crystal & symmetry & functional & crystal density [g/cm^3] & E_compound − E_competing phases [meV per atom] & atomisation energy per atom [eV/atom] & DOS at EF [per eV per atom] \\
\hline
CuHf3Se6 & P-31m, No. 162 & r²SCAN & 7.89 & 91 & 5.12 & 0.29 \\
SrCoIr & Imma & r²SCAN & 10.12 & 132 & 4.60 & 0.61 \\